Computed values

1. CsKLi₂TiSe₄ (P2, No. 3): HSE06 hybrid DFT cell volume 267.2 Å³, number of atoms in the cell 9
2. Ag₂MgMn₂O₆ (R-3, No. 148): r2SCAN+U volume of the conventional unit cell (hexagonal axes, Z = 3) 379.8 Å³
3. CoFe₂Pt (P4/mmm, No. 123): SevenNet-l3i5 (machine-learned potential) (remark: not the ground state) unit-cell volume (4 atoms) 49.82 Å³
4. GdMnGe (Pnma, No. 62): r2SCAN meta-GGA unit-cell volume 245.3 Å³, number of formula units Z 4
5. PtPdSi2 (Pmn21): DFT-LDA cell volume (8 atoms) 116.4 Å³
6. MgCdHg₂S₄ (Cm, No. 8): SevenNet-l3i5 (machine-learned potential) unit cell volume 414.1 Å³, number of formula units Z 2, volume per atom 25.88 Å³
7. NaAuO2 (Cmcm): r2SCAN meta-GGA conventional cell volume (Z = 4) 234.7 Å³
8. delafossite AgInO₂ (R-3m, No. 166): r2SCAN meta-GGA unit cell volume (hexagonal axes) 177.7 Å³, number of formula units Z 3, volume per atom 14.81 Å³